Formula  Symmetry  Case  Functional  Remark  Result
(100) ScCo<sub>4</sub>Sb<sub>2</sub> surface  P4<sub>2</sub>/mnm  10.9 Å film  LDA  -  DOS within ~0.2 eV of E<sub>F</sub> 1.479 states/eV per atom; DOS spin polarization near E<sub>F</sub> -50.09 %; max. atomic spin moment m<sub>s</sub> 1.691 Bohr magnetons
Sc<sub>2</sub>TiZnN  P4/mmm  -4.5% uniaxial strain along [001]  MS-B86bl  -  DOS within ~0.2 eV of E<sub>F</sub> 0.634 states/eV per atom; strain-induced change in total energy 29.85 meV atom⁻¹; uniaxial stress σ (positive in tension) -12.91 GPa
AgCu4Sn  F-43m  -  PBEsol  -  DOS within ~0.2 eV of E<sub>F</sub> 0.387 states/eV per atom
FeNi3B2  Fmm2  -  HSE06  not the ground state  DOS within ~0.2 eV of E<sub>F</sub> 0.309 states/eV per atom; DOS spin polarization near E<sub>F</sub> -40.49 %; max. atomic spin moment m<sub>s</sub> 3.111 Bohr magnetons
Zr<sub>3</sub>C  Immm  -  r²SCAN+rVV10  -  DOS within ~0.2 eV of E<sub>F</sub> 0.827 states/eV per atom; average Fermi velocity 2.966 10⁵ m/s
HfCuSi2  P4/nmm  -  LDA  -  DOS within ~0.2 eV of E<sub>F</sub> 0.394 states/eV per atom
Ti2PtAl3  Cmmm  +4.5% shear strain between [100] and [010]  BLYP  -  DOS within ~0.2 eV of E<sub>F</sub> 0.683 states/eV per atom
MgSc<sub>2</sub>C  R-3m  on the lattice of MgSc2O  vdW-DF  -  DOS within ~0.2 eV of E<sub>F</sub> 0.761 states/eV per atom; average Fermi velocity 2.342 10⁵ m/s